DFT-r2SCAN gives Ga2Mg6La (P4/mmm) a convex hull distance ΔE_hull of 4 meV/atom, an energy of cohesion of 2.49 eV per atom, an electronic density of states at the Fermi level N(EF) of 0.35 per eV per atom, an unrenormalized Sommerfeld coefficient γ0 of 7.47 mJ/(mol K²) and a density ρ of 3.44 g/cm3.
DFT-r2SCAN predicts that NiNbGe (I4/mmm) has a convex hull distance ΔE_hull of 41 meV/atom, an energy of cohesion of 5.48 eV per atom, an electronic density of states at the Fermi level N(EF) of 0.32 per eV per atom, an unrenormalized Sommerfeld coefficient γ0 of 2.28 mJ/(mol K²) and a density ρ of 8.70 g/cm3.
DFT-r2SCAN gives Al2AgSr (R3m) a convex hull distance ΔE_hull of 61 meV/atom, an energy of cohesion of 3.20 eV per atom, an electronic density of states at the Fermi level N(EF) of 0.38 per eV per atom, an unrenormalized Sommerfeld coefficient γ0 of 3.64 mJ/(mol K²) and a density ρ of 4.15 g/cm3.
DFT-r2SCAN predicts that Pd2Sr3Ge3 (Cmcm) has a convex hull distance ΔE_hull of 101 meV/atom, an energy of cohesion of 3.83 eV per atom, an electronic density of states at the Fermi level N(EF) of 0.70 per eV per atom, an unrenormalized Sommerfeld coefficient γ0 of 13.20 mJ/(mol K²) and a density ρ of 5.92 g/cm3.
DFT-r2SCAN predicts that Al3PdRhNiHf3 (P-6) has a convex hull distance ΔE_hull of 0.0 meV/atom, an energy of cohesion of 5.69 eV per atom, an electronic density of states at the Fermi level N(EF) of 0.30 per eV per atom, an unrenormalized Sommerfeld coefficient γ0 of 6.39 mJ/(mol K²), a density ρ of 9.88 g/cm3 and a DFT+SOC formation energy of -0.799 eV per atom.
DFT-r2SCAN gives Cu2Pt3Mg2 (Cmmm) a convex hull distance ΔE_hull of 105 meV/atom, an energy of cohesion of 4.53 eV per atom, an electronic density of states at the Fermi level N(EF) of 0.31 per eV per atom, an unrenormalized Sommerfeld coefficient γ0 of 5.11 mJ/(mol K²), a density ρ of 12.46 g/cm3 and a DFT+SOC formation energy of -0.474 eV per atom.
DFT-r2SCAN gives SnCuAgF6 (P-31c) a convex hull distance ΔE_hull of 120 meV/atom, an energy of cohesion of 3.69 eV per atom, an electronic density of states at the Fermi level N(EF) of 0.29 per eV per atom, an unrenormalized Sommerfeld coefficient γ0 of 6.30 mJ/(mol K²), a density ρ of 4.99 g/cm3 and a DFT+SOC formation energy of -1.988 eV per atom.
DFT-r2SCAN predicts that Al4Co3Fe (P4/mmm) has a convex hull distance ΔE_hull of 9 meV/atom, an energy of cohesion of 4.61 eV per atom, an electronic density of states at the Fermi level N(EF) of 0.22 per eV per atom, an unrenormalized Sommerfeld coefficient γ0 of 4.16 mJ/(mol K²) and a density ρ of 6.06 g/cm3.
DFT-r2SCAN gives SnAgMg4 (C2/c) a convex hull distance ΔE_hull of 93 meV/atom, an energy of cohesion of 2.28 eV per atom, an electronic density of states at the Fermi level N(EF) of 0.34 per eV per atom, an unrenormalized Sommerfeld coefficient γ0 of 4.86 mJ/(mol K²), a density ρ of 4.05 g/cm3 and a DFT+SOC formation energy of -0.118 eV per atom.
DFT-r2SCAN gives CuZrMg14 (Amm2) a convex hull distance ΔE_hull of 63 meV/atom, an energy of cohesion of 2.06 eV per atom, an electronic density of states at the Fermi level N(EF) of 0.40 per eV per atom, an unrenormalized Sommerfeld coefficient γ0 of 15.0 mJ/(mol K²) and a density ρ of 2.39 g/cm3.
r²SCAN+rVV10 predicts that SnZrSe2 (R-3m) has a convex hull distance ΔE_hull of 142 meV/atom, an energy of cohesion of 4.75 eV per atom, an electronic density of states at the Fermi level N(EF) of 0.49 per eV per atom, an unrenormalized Sommerfeld coefficient γ0 of 4.60 mJ/(mol K²), a density ρ of 5.78 g/cm3 and a DFT+SOC formation energy of -1.033 eV per atom.
DFT-r2SCAN gives Al3Au4Sr2Ge (P-4m2) a convex hull distance ΔE_hull of 55 meV/atom, an energy of cohesion of 3.83 eV per atom, an electronic density of states at the Fermi level N(EF) of 0.36 per eV per atom, an unrenormalized Sommerfeld coefficient γ0 of 8.5 mJ/(mol K²), a density ρ of 8.72 g/cm3 and a DFT+SOC formation energy of -0.665 eV per atom.
DFT-r2SCAN predicts that AlNi3Zr2 (P63/mmc) has a convex hull distance ΔE_hull of 57 meV/atom, an energy of cohesion of 5.34 eV per atom, an electronic density of states at the Fermi level N(EF) of 0.77 per eV per atom, an unrenormalized Sommerfeld coefficient γ0 of 10.86 mJ/(mol K²) and a density ρ of 7.36 g/cm3.
DFT-r2SCAN gives FeLa3Sr (Pm-3m) a convex hull distance ΔE_hull of 181 meV/atom, an energy of cohesion of 3.47 eV per atom, an electronic density of states at the Fermi level N(EF) of 0.61 per eV per atom, an unrenormalized Sommerfeld coefficient γ0 of 7.25 mJ/(mol K²) and a density ρ of 5.07 g/cm3.
DFT-r2SCAN gives CaRhGa6 (P4/mmm) a convex hull distance ΔE_hull of 13 meV/atom, an energy of cohesion of 3.54 eV per atom, an electronic density of states at the Fermi level N(EF) of 0.29 per eV per atom, an unrenormalized Sommerfeld coefficient γ0 of 5.52 mJ/(mol K²) and a density ρ of 6.31 g/cm3.
r²SCAN+U+rVV10 predicts that VOI2 (Immm) has a convex hull distance ΔE_hull of 90 meV/atom, an electronic density of states at the Fermi level N(EF) of 0.09 per eV per atom, an unrenormalized Sommerfeld coefficient γ0 of 0.84 mJ/(mol K²), a density ρ of 5.27 g/cm3 and a DFT+SOC formation energy of -1.152 eV per atom.
r²SCAN+rVV10 predicts that Ca2Au2BiSb (Pm) has a convex hull distance ΔE_hull of 9 meV/atom, an energy of cohesion of 3.74 eV per atom, an electronic density of states at the Fermi level N(EF) of 0.04 per eV per atom, an unrenormalized Sommerfeld coefficient γ0 of 0.48 mJ/(mol K²), a density ρ of 8.51 g/cm3 and a DFT+SOC formation energy of -0.840 eV per atom.
DFT-r2SCAN predicts that Zr3NbAl8 (R3m) has a convex hull distance ΔE_hull of 32 meV/atom, an energy of cohesion of 4.89 eV per atom, an electronic density of states at the Fermi level N(EF) of 0.41 per eV per atom, an unrenormalized Sommerfeld coefficient γ0 of 11.5 mJ/(mol K²) and a density ρ of 4.71 g/cm3.
DFT-r2SCAN predicts that PtNb3N (Cmcm) has a convex hull distance ΔE_hull of 74 meV/atom, an energy of cohesion of 6.79 eV per atom, an electronic density of states at the Fermi level N(EF) of 0.71 per eV per atom, an unrenormalized Sommerfeld coefficient γ0 of 8.35 mJ/(mol K²), a density ρ of 10.87 g/cm3 and a DFT+SOC formation energy of -0.843 eV per atom.
DFT-r2SCAN gives Ga3Zr5Hf (P63/mcm) a convex hull distance ΔE_hull of 54 meV/atom, an energy of cohesion of 5.28 eV per atom, an electronic density of states at the Fermi level N(EF) of 0.90 per eV per atom, an unrenormalized Sommerfeld coefficient γ0 of 19.08 mJ/(mol K²), a density ρ of 7.85 g/cm3 and a DFT+SOC formation energy of -0.467 eV per atom.
DFT-r2SCAN predicts that Bi3FeZr5 (P-62m) has a convex hull distance ΔE_hull of 3 meV/atom, an energy of cohesion of 4.85 eV per atom, an electronic density of states at the Fermi level N(EF) of 0.52 per eV per atom, an unrenormalized Sommerfeld coefficient γ0 of 10.98 mJ/(mol K²), a density ρ of 9.54 g/cm3 and a DFT+SOC formation energy of -0.376 eV per atom.
DFT-r2SCAN predicts that Ag2Mg9Sr3 (Immm) has a convex hull distance ΔE_hull of 92 meV/atom, an energy of cohesion of 1.95 eV per atom, an electronic density of states at the Fermi level N(EF) of 0.60 per eV per atom, an unrenormalized Sommerfeld coefficient γ0 of 19.7 mJ/(mol K²) and a density ρ of 2.98 g/cm3.
DFT-r2SCAN predicts that SnSc3Ag3Se8 (R-3m) has a convex hull distance ΔE_hull of 41 meV/atom, an energy of cohesion of 4.02 eV per atom, an electronic density of states at the Fermi level N(EF) of 0.03 per eV per atom, an unrenormalized Sommerfeld coefficient γ0 of 1.1 mJ/(mol K²), a density ρ of 5.72 g/cm3 and a DFT+SOC formation energy of -1.073 eV per atom.
DFT-r2SCAN gives Au2GeBi (R3m) a convex hull distance ΔE_hull of 140 meV/atom, an energy of cohesion of 3.12 eV per atom, an electronic density of states at the Fermi level N(EF) of 0.46 per eV per atom, an unrenormalized Sommerfeld coefficient γ0 of 4.28 mJ/(mol K²), a density ρ of 12.38 g/cm3 and a DFT+SOC formation energy of 0.158 eV per atom.